DFT results

Er<sub>2</sub>ScInO [No. 123]
functional: SevenNet-l3i5 (machine-learned potential)
volume of the unit cell: 101.4 Å³
number of atoms in the cell: 5
volume per atom: 20.28 Å³

SrMgPdGe<sub>2</sub> [No. 22]
functional: PET-OMat-S (machine-learned potential)
volume of the unit cell (20 atoms): 425.6 Å³

YRh<sub>3</sub>C [No. 221]
functional: r²SCAN
volume of the unit cell (Z = 1): 71.50 Å³

Ti<sub>3</sub>NbZn<sub>2</sub> [No. 123]
functional: HSEsol
volume of the unit cell: 94.57 Å³
number of formula units Z: 1
volume per atom: 15.76 Å³

NbRhSi [No. 62]
functional: r2SCAN+rVV10
volume of the unit cell (12 atoms): 174.5 Å³

ScTiPtGa [No. 99]
functional: LDA
volume of the unit cell (Z = 1): 63.21 Å³
volume per atom: 15.80 Å³

RbN [No. 71]
functional: r2SCAN+rVV10
volume of the unit cell (Z = 4): 197.0 Å³

Ca<sub>2</sub>Pt<sub>2</sub>Zn [No. 15]
functional: r²SCAN
volume of the unit cell: 421.4 Å³
number of formula units Z: 4

Sc4TiAs5 [I4/m]
functional: PET-OMat-S (machine-learned potential)
volume of the unit cell (Z = 2): 398.6 Å³
volume per atom: 19.93 Å³

TaSn<sub>3</sub>S<sub>5</sub>Se<sub>3</sub> [No. 6]
functional: r2SCAN+rVV10
volume of the unit cell: 287.8 Å³
number of formula units Z: 1

ZB InAs
functional: RPBE
volume of the unit cell (8 atoms): 245.5 Å³

ScNiZn3Bi4 [P1]
functional: r2SCAN+rVV10
volume of the unit cell (Z = 8): 1698 Å³
volume per atom: 23.58 Å³

Zr<sub>3</sub>Fe<sub>4</sub>As<sub>4</sub> [No. 6]
functional: r²SCAN
volume of the unit cell (11 atoms): 186.0 Å³

Cs<sub>2</sub>SeS [No. 14]
functional: r²SCAN
volume of the unit cell (16 atoms): 699.5 Å³

TaWTcC<sub>2</sub>N [No. 156]
functional: r²SCAN
volume of the unit cell: 124.7 Å³
number of atoms in the cell: 12
volume per atom: 10.39 Å³

Ca3MgAg2Tl6Al3 [F222]
functional: PBEsol
volume of the unit cell: 1467 Å³
number of atoms in the cell: 60